{"formula": "YPd3Ga2", "sg": "P6/mmm", "xc": "r²SCAN", "n(Ga 4p) per atom summed over filled states": 2.2, "occupied Ga 4p band center relative to the Fermi level [eV]": -3.60}
{"formula": "CaCdGe", "sg": "P4/nmm", "case": "on the lattice of CaMgGe", "xc": "HSE", "remark": "without LO-TO splitting", "ω_max(Γ) [cm-1]": 190}
{"formula": "La3Pd3Ge", "sg": "Imm2", "xc": "r²SCAN", "color coordinate L*": 77, "a*": 2, "CIELAB yellow-blue coordinate b*": 6, "chroma C*": 6}
{"formula": "beta-MoSi2", "sg": "P6222", "case": "holes", "xc": "HSE06 + SOC", "Seebeck coefficient (1e+18 cm⁻³ doping, 600 K) [μV K⁻¹]": 430, "Seebeck coefficient (1e+19 cm⁻³ doping, 600 K) [μV K⁻¹]": 392, "Seebeck coefficient (1e+20 cm⁻³ doping, 600 K) [μV K⁻¹]": 206, "Seebeck coefficient (1e+21 cm⁻³ doping, 600 K) [μV K⁻¹]": 76}
{"formula": "AgScO2", "sg": "P6_3/mmc", "xc": "BEEF-vdW", "V/N [Å³/atom]": 14.4}
{"formula": "PtBr3 (platinum tribromide)", "sg": "R-3", "xc": "r2SCAN+rVV10", "elastic shear modulus [GPa]": 14.1, "modulus of elasticity in tension [GPa]": 35.4, "Poisson's ratio σ": 0.25, "crystal density [g/cm^3]": 6.72, "incompressibility K [GPa]": 23.6, "universal anisotropy": 0.28, "experiment": "density = 6.504 g/cm³"}
{"formula": "Ir3Sn7", "sg": "Im-3m", "case": "(110) surface, ending in half a plane of Sn over Sn and Ir and, on the other side, ending in half a plane of Sn over IrSn2", "xc": "r²SCAN", "mean surface energy γ [J/m2]": 0.84, "average of the principal surface stresses (mean of both faces, tension positive) [N/m]": 1.4}
{"formula": "Ag4Au4In", "sg": "I4/mmm", "xc": "r²SCAN", "Re(ε) at 633 nm": -17, "imaginary permittivity ε″ at 633 nm": 4.2}
{"formula": "Ge–Si1−xSnx (x = 0.125) heterointerface, (001) orientation, at the in-plane lattice constant of Ge", "xc": "HSE06 + SOC", "barrier height for electrons going from Ge to Si0.875Sn0.125 [eV]": -0.484, "computed Eg(Ge) [eV]": 0.716}
{"formula": "NiSbAsO6", "sg": "P-31c", "case": "T = 600 K", "xc": "r2SCAN+U", "upper cut-off frequency enclosing 50% of the integrated spectral thermal conductivity κ(ω) [cm-1]": 81, "upper cut-off frequency enclosing 90% of the integrated spectral thermal conductivity κ(ω) [cm-1]": 261}
{"formula": "KSr2YBr8", "sg": "P2/m", "xc": "r2SCAN+rVV10 shifted to the HSE06 gap", "589 nm refractive index for polarization 28° off the c-axis": 1.75, "refractive index at 589 nm for light polarized at 28° to a": 1.77, "nb(589 nm)": 1.78}
{"formula": "Pd14SnSb", "sg": "P4/mmm", "case": "neutral vacant Pd site (VPd) (site 3 of 5), 32-atom supercell", "xc": "SOGGA11", "electronic DOS in a window of about ±0.4 eV centered on the Fermi energy [states/eV per atom]": 1.059}